Calculated properties

r²SCAN run on copper diselenide in Pnnm finished: Cu 3d partial density of states at the Fermi level per eV per Cu atom = 0.38, Se 4p partial density of states at the Fermi level per eV per Se atom = 0.48
r²SCAN run on MgZr4Zn3 in P4/mmm finished: Zr 4d partial density of states at the Fermi level per eV per Zr atom = 0.34, Zn 3d partial density of states at the Fermi level per eV per Zn atom = 0.005
r²SCAN run on HfPt5P in P4/mmm finished: Hf 5d partial density of states at the Fermi level per eV per Hf atom = 0.19, Pt 5d partial density of states at the Fermi level per eV per Pt atom = 0.27, P 3p partial density of states at the Fermi level per eV per P atom = 0.36
r²SCAN run on Sc4Ti2Si3C3 in C2/c finished: Sc 3d partial density of states at the Fermi level per eV per Sc atom = 0.75, Ti 3d partial density of states at the Fermi level per eV per Ti atom = 0.84, Si 3p partial density of states at the Fermi level per eV per Si atom = 0.32, C 2p partial density of states at the Fermi level per eV per C atom = 0.059
r²SCAN run on SrMg2In4 in I4/mmm finished: Sr 4d partial density of states at the Fermi level per eV per Sr atom = 0.42, In 5s partial density of states at the Fermi level per eV per In atom = 0.092, In 5p partial density of states at the Fermi level per eV per In atom = 0.40
r2SCAN+U run on YbCrF5 in C2/c finished: Yb 5d partial density of states at the Fermi level per eV per Yb atom = 0.005, Yb 4f partial density of states at the Fermi level per eV per Yb atom = 5.06, Cr 3d partial density of states at the Fermi level per eV per Cr atom = 0.46, F 2p partial density of states at the Fermi level per eV per F atom = 0.025
r²SCAN run on Fe5Si3 in Im-3m finished: Fe 3d partial density of states at the Fermi level per eV per Fe atom = 0.67, Si 3p partial density of states at the Fermi level per eV per Si atom = 0.028
r2SCAN+U+rVV10 run on SrAgMnCl6 in P-31c finished: Ag 4d partial density of states at the Fermi level per eV per Ag atom = 0.40, Sr 4d partial density of states at the Fermi level per eV per Sr atom = 0.017, Mn 3d partial density of states at the Fermi level per eV per Mn atom = 0.35, Cl 3p partial density of states at the Fermi level per eV per Cl atom = 0.19
r²SCAN run on Sc2ZnAl2 in C2/m finished: Sc 3d partial density of states at the Fermi level per eV per Sc atom = 1.04, Zn 3d partial density of states at the Fermi level per eV per Zn atom = 0.016, Al 3p partial density of states at the Fermi level per eV per Al atom = 0.27
r2SCAN+rVV10 run on Tl3Pu2VSe6 in C2/m finished: Tl 6s partial density of states at the Fermi level per eV per Tl atom = 0.005, Tl 6p partial density of states at the Fermi level per eV per Tl atom = 0.016, Pu 6d partial density of states at the Fermi level per eV per Pu atom = 0.042, Pu 5f partial density of states at the Fermi level per eV per Pu atom = 1.19, V 3d partial density of states at the Fermi level per eV per V atom = 0.44, Se 4p partial density of states at the Fermi level per eV per Se atom = 0.049
r²SCAN run on Sc5In2Si2 in Cmce finished: Sc 3d partial density of states at the Fermi level per eV per Sc atom = 1.12, In 5s partial density of states at the Fermi level per eV per In atom = 0.043, In 5p partial density of states at the Fermi level per eV per In atom = 0.59, Si 3p partial density of states at the Fermi level per eV per Si atom = 0.12
r2SCAN+rVV10 run on manganese diselenide in R-3m finished: Mn 3d partial density of states at the Fermi level per eV per Mn atom = 0.14, Se 4p partial density of states at the Fermi level per eV per Se atom = 0.29
r2SCAN+rVV10 run on CuPS3 in R-3 finished: Cu 3d partial density of states at the Fermi level per eV per Cu atom = 0.62, P 3p partial density of states at the Fermi level per eV per P atom = 0.032, S 3p partial density of states at the Fermi level per eV per S atom = 0.35
r²SCAN run on Th2Ni2Te in C2/m finished: Th 6d partial density of states at the Fermi level per eV per Th atom = 0.44, Th 5f partial density of states at the Fermi level per eV per Th atom = 0.10, Ni 3d partial density of states at the Fermi level per eV per Ni atom = 0.16, Te 5s partial density of states at the Fermi level per eV per Te atom = 0.004, Te 5p partial density of states at the Fermi level per eV per Te atom = 0.051
r²SCAN run on TiCo6P4 in P-6m2 finished: Ti 3d partial density of states at the Fermi level per eV per Ti atom = 1.13, Co 3d partial density of states at the Fermi level per eV per Co atom = 0.32, P 3p partial density of states at the Fermi level per eV per P atom = 0.098
r²SCAN run on HfCoIr in Imma finished: Hf 5d partial density of states at the Fermi level per eV per Hf atom = 0.45, Co 3d partial density of states at the Fermi level per eV per Co atom = 0.49, Ir 5d partial density of states at the Fermi level per eV per Ir atom = 0.24
r²SCAN run on Sc6PtAs2 in P-62m finished: Sc 3d partial density of states at the Fermi level per eV per Sc atom = 0.83, Pt 5d partial density of states at the Fermi level per eV per Pt atom = 0.14, As 4s partial density of states at the Fermi level per eV per As atom = 0.008, As 4p partial density of states at the Fermi level per eV per As atom = 0.055
r²SCAN run on NiAuGa in C2/m finished: Ni 3d partial density of states at the Fermi level per eV per Ni atom = 0.43, Au 5d partial density of states at the Fermi level per eV per Au atom = 0.083, Ga 4s partial density of states at the Fermi level per eV per Ga atom = 0.086, Ga 4p partial density of states at the Fermi level per eV per Ga atom = 0.26
r²SCAN run on V5WSi2 in P-4m2 finished: V 3d partial density of states at the Fermi level per eV per V atom = 1.48, W 5d partial density of states at the Fermi level per eV per W atom = 0.55, Si 3p partial density of states at the Fermi level per eV per Si atom = 0.15
r²SCAN run on Ti2MnIr2AgAl2 in P-4m2 finished: Ti 3d partial density of states at the Fermi level per eV per Ti atom = 0.36, Mn 3d partial density of states at the Fermi level per eV per Mn atom = 0.34, Ir 5d partial density of states at the Fermi level per eV per Ir atom = 0.22, Ag 4d partial density of states at the Fermi level per eV per Ag atom = 0.11, Al 3p partial density of states at the Fermi level per eV per Al atom = 0.18
r²SCAN run on CaYCo4Ge4 in P4/mmm finished: Ca 3d partial density of states at the Fermi level per eV per Ca atom = 0.26, Y 4d partial density of states at the Fermi level per eV per Y atom = 0.54, Co 3d partial density of states at the Fermi level per eV per Co atom = 0.51, Ge 4s partial density of states at the Fermi level per eV per Ge atom = 0.024, Ge 4p partial density of states at the Fermi level per eV per Ge atom = 0.17
r²SCAN run on Sc2Pt2In in P4/mbm finished: Sc 3d partial density of states at the Fermi level per eV per Sc atom = 0.58, Pt 5d partial density of states at the Fermi level per eV per Pt atom = 0.14, In 5s partial density of states at the Fermi level per eV per In atom = 0.033, In 5p partial density of states at the Fermi level per eV per In atom = 0.57
r²SCAN run on MnAuZn3 in Cmcm finished: Mn 3d partial density of states at the Fermi level per eV per Mn atom = 0.56, Au 5d partial density of states at the Fermi level per eV per Au atom = 0.085, Zn 3d partial density of states at the Fermi level per eV per Zn atom = 0.008
r²SCAN run on Ta3Nb2Pt in P4/mmm finished: Ta 5d partial density of states at the Fermi level per eV per Ta atom = 0.72, Nb 4d partial density of states at the Fermi level per eV per Nb atom = 0.71, Pt 5d partial density of states at the Fermi level per eV per Pt atom = 0.34